Calculated properties

According to LDA, silver(II) fluoride (P42/mnm) has a conventional cell volume (Z = 2) of 83.12 Å³.